Calculated properties

With r2SCAN meta-GGA, we obtain for Mo62B28Si10 glass (remark: a learned potential made the glass) a specific electrical resistance at room temperature (Kubo-Greenwood) of 156 μΩ·cm.